Simulation summary

Q: What does HSE06 + spin-orbit coupling give for CaBiCuS3 (P21/m)?
A: The undoped electrical conductivity over relaxation time at 600 K is 9.3e-05 ×10¹⁸ per Ω m s and the undoped electrical conductivity over relaxation time at 900 K is 0.0065 ×10¹⁸ per Ω m s.

Q: What does r2SCAN + spin-orbit coupling give for HgAg$_{2}$GeTe$_{3}$S (No. 8) (remark: The undoped crystal's own electrons and holes change the coefficient by 10 μV/K or more up to 10¹⁹ per cm³ at 600 K and up to 10²⁰ at 900 K, and the second set's often at heavier doping and lower temperature too. Those values, of which some even have their sign reversed, hang on the gap, and on giving electrons and holes the same relaxation time. r2SCAN usually makes a gap too narrow. HSE06 gives these bands a gap of 0.62 eV)?
A: The intrinsic conductivity normalised by the scattering time τ along the axis of highest σ at 300 K is 0.0069 ×10¹⁸ per Ω m s, the intrinsic conductivity normalised by the scattering time τ along the axis of highest σ at 600 K is 0.31 ×10¹⁸ per Ω m s, the intrinsic conductivity normalised by the scattering time τ along the axis of highest σ at 900 K is 1.7 ×10¹⁸ per Ω m s, the undoped electrical conductivity over relaxation time along the second principal axis at 300 K is 0.0046 ×10¹⁸ per Ω m s, the undoped electrical conductivity over relaxation time along the second principal axis at 600 K is 0.19 ×10¹⁸ per Ω m s and the undoped electrical conductivity over relaxation time along the second principal axis at 900 K is 1.0 ×10¹⁸ per Ω m s.

Q: What does HSE06 + spin-orbit coupling give for hafnium cobalt arsenide (HfCoAs) (No. 62)?
A: The undoped electrical conductivity over relaxation time at 300 K is 13 ×10¹⁸ per Ω m s, the undoped electrical conductivity over relaxation time at 600 K is 18 ×10¹⁸ per Ω m s and the undoped electrical conductivity over relaxation time at 900 K is 25 ×10¹⁸ per Ω m s.

Q: What does r2SCAN + spin-orbit coupling give for Tl2HgSiSe4 (I-42m) (remark: The undoped crystal's own electrons and holes change the coefficient by 10 μV/K or more up to 10¹⁸ per cm³ at 900 K, and the second set's often at heavier doping and lower temperature too. Those values hang on the gap, and on giving electrons and holes the same relaxation time. r2SCAN usually makes a gap too narrow. HSE06 gives these bands a gap of 1.10 eV)?
A: The intrinsic a-axis conductivity per unit relaxation time (σ$_{a}$/τ) at T = 600 K is 0.00071 ×10¹⁸ per Ω m s, the intrinsic a-axis conductivity per unit relaxation time (σ$_{a}$/τ) at T = 900 K is 0.023 ×10¹⁸ per Ω m s, the σ$_{cc}$/τ at zero doping and T = 600 K is 0.00085 ×10¹⁸ per Ω m s and the σ$_{cc}$/τ at zero doping and T = 900 K is 0.033 ×10¹⁸ per Ω m s.

Task: estimate the HSE06 + spin-orbit coupling result for the Sr-Ca-Zn-Bi compound SrCaZnBi$_{2}$ (No. 36).
Answer: σ$_{cc}$/τ at zero doping and T = 300 K 3.4 ×10¹⁸ per Ω m s, σ$_{cc}$/τ at zero doping and T = 600 K 4.4 ×10¹⁸ per Ω m s and σ$_{cc}$/τ at zero doping and T = 900 K 5.9 ×10¹⁸ per Ω m s

Task: estimate the r2SCAN + spin-orbit coupling result for Al2MoO6 (P42/mnm) (remark: The undoped crystal's own electrons and holes change the coefficient by 10 μV/K or more up to 10¹⁸ per cm³ at 900 K, and the second set's often at heavier doping and lower temperature too. Those values hang on the gap, and on giving electrons and holes the same relaxation time. r2SCAN usually makes a gap too narrow. HSE06 gives these bands a gap of 2.21 eV).
Answer: undoped electrical conductivity over relaxation time at 600 K 3.9e-05 ×10¹⁸ per Ω m s and undoped electrical conductivity over relaxation time at 900 K 0.0036 ×10¹⁸ per Ω m s

Task: estimate the r2SCAN + spin-orbit coupling result for Sr$_{3}$Ba$_{3}$As$_{4}$P$_{2}$ (No. 189) (remark: The undoped crystal's own electrons and holes change the coefficient by 10 μV/K or more up to 10¹⁸ per cm³ at 600 K and up to 10¹⁹ at 900 K, and the second set's often at heavier doping and lower temperature too. Those values, of which some even have their sign reversed, hang on the gap, and on giving electrons and holes the same relaxation time. r2SCAN usually makes a gap too narrow. HSE06 gives these bands a gap of 0.87 eV).
Answer: undoped electrical conductivity over relaxation time at 300 K 3.8e-05 ×10¹⁸ per Ω m s, undoped electrical conductivity over relaxation time at 600 K 0.024 ×10¹⁸ per Ω m s and undoped electrical conductivity over relaxation time at 900 K 0.28 ×10¹⁸ per Ω m s

Q: What does r2SCAN + spin-orbit coupling give for HoMgIn (P-62m) (remark: The undoped crystal's own electrons and holes change the coefficient by 10 μV/K or more up to 10²⁰ per cm³ at 300 K, up to 10²¹ at 600 K and up to 10²¹ at 900 K, and the second set's often at heavier doping and lower temperature too. Those values, of which some even have their sign reversed, hang on the overlap, and on giving electrons and holes the same relaxation time. r2SCAN can close a real gap. In the DFT code and without spin-orbit coupling, HSE06 gives these bands no gap)?
A: The intrinsic a-axis conductivity per unit relaxation time (σ$_{a}$/τ) at T = 300 K is 46 ×10¹⁸ per Ω m s, the intrinsic a-axis conductivity per unit relaxation time (σ$_{a}$/τ) at T = 600 K is 47 ×10¹⁸ per Ω m s, the intrinsic a-axis conductivity per unit relaxation time (σ$_{a}$/τ) at T = 900 K is 50 ×10¹⁸ per Ω m s, the σ$_{cc}$/τ at zero doping and T = 300 K is 110 ×10¹⁸ per Ω m s, the σ$_{cc}$/τ at zero doping and T = 600 K is 110 ×10¹⁸ per Ω m s and the σ$_{cc}$/τ at zero doping and T = 900 K is 110 ×10¹⁸ per Ω m s.

Q: What does HSE06 + spin-orbit coupling give for BeCu$_{2}$SiTe$_{4}$ (No. 121)?
A: The intrinsic a-axis conductivity per unit relaxation time (σ$_{a}$/τ) at T = 300 K is 5e-06 ×10¹⁸ per Ω m s, the intrinsic a-axis conductivity per unit relaxation time (σ$_{a}$/τ) at T = 600 K is 0.0074 ×10¹⁸ per Ω m s, the intrinsic a-axis conductivity per unit relaxation time (σ$_{a}$/τ) at T = 900 K is 0.12 ×10¹⁸ per Ω m s, the σ$_{cc}$/τ at zero doping and T = 300 K is 3.3e-06 ×10¹⁸ per Ω m s, the σ$_{cc}$/τ at zero doping and T = 600 K is 0.0048 ×10¹⁸ per Ω m s and the σ$_{cc}$/τ at zero doping and T = 900 K is 0.073 ×10¹⁸ per Ω m s.

Q: What does r2SCAN + spin-orbit coupling give for copper gallium telluride (CuGaTe$_{2}$) (No. 160) (remark: The undoped crystal's own electrons and holes change the coefficient by 10 μV/K or more up to 10²⁰ per cm³ at 300 K, up to 10²¹ at 600 K and up to 10²¹ at 900 K, and the second set's often at heavier doping and lower temperature too. Those values, of which some even have their sign reversed, hang on the overlap, and on giving electrons and holes the same relaxation time. r2SCAN can close a real gap. HSE06 gives these bands no gap)?
A: The intrinsic a-axis conductivity per unit relaxation time (σ$_{a}$/τ) at T = 300 K is 36 ×10¹⁸ per Ω m s, the intrinsic a-axis conductivity per unit relaxation time (σ$_{a}$/τ) at T = 600 K is 42 ×10¹⁸ per Ω m s, the intrinsic a-axis conductivity per unit relaxation time (σ$_{a}$/τ) at T = 900 K is 50 ×10¹⁸ per Ω m s, the σ$_{cc}$/τ at zero doping and T = 300 K is 30 ×10¹⁸ per Ω m s, the σ$_{cc}$/τ at zero doping and T = 600 K is 32 ×10¹⁸ per Ω m s and the σ$_{cc}$/τ at zero doping and T = 900 K is 36 ×10¹⁸ per Ω m s.

Q: What does r2SCAN + spin-orbit coupling give for NiNb$_{2}$Se$_{2}$S$_{4}$ (No. 12) (remark: The undoped crystal's own electrons and holes change the coefficient by 10 μV/K or more up to 10²¹ per cm³ at 300 K, up to 10²¹ at 600 K and up to 10²¹ at 900 K, and the second set's often at heavier doping and lower temperature too. Those values, of which some even have their sign reversed, hang on the overlap, and on giving electrons and holes the same relaxation time. r2SCAN can close a real gap. HSE06 gives these bands no gap)?
A: The intrinsic conductivity normalised by the scattering time τ along the axis of highest σ at 300 K is 250 ×10¹⁸ per Ω m s, the intrinsic conductivity normalised by the scattering time τ along the axis of highest σ at 600 K is 240 ×10¹⁸ per Ω m s, the intrinsic conductivity normalised by the scattering time τ along the axis of highest σ at 900 K is 230 ×10¹⁸ per Ω m s, the undoped electrical conductivity over relaxation time along the second principal axis at 300 K is 33 ×10¹⁸ per Ω m s, the undoped electrical conductivity over relaxation time along the second principal axis at 600 K is 32 ×10¹⁸ per Ω m s and the undoped electrical conductivity over relaxation time along the second principal axis at 900 K is 32 ×10¹⁸ per Ω m s.

Q: What does r2SCAN + spin-orbit coupling give for HgAg$_{2}$GeTe$_{2}$Se$_{2}$ (No. 5) (remark: The undoped crystal's own electrons and holes change the coefficient by 10 μV/K or more up to 10¹⁸ per cm³ at 300 K, up to 10¹⁹ at 600 K and up to 10²⁰ at 900 K, and the second set's often at heavier doping and lower temperature too. Those values, of which some even have their sign reversed, hang on the gap, and on giving electrons and holes the same relaxation time. r2SCAN usually makes a gap too narrow. HSE06 gives these bands a gap of 0.46 eV)?
A: The undoped electrical conductivity over relaxation time at 300 K is 0.049 ×10¹⁸ per Ω m s, the undoped electrical conductivity over relaxation time at 600 K is 0.53 ×10¹⁸ per Ω m s and the undoped electrical conductivity over relaxation time at 900 K is 1.7 ×10¹⁸ per Ω m s.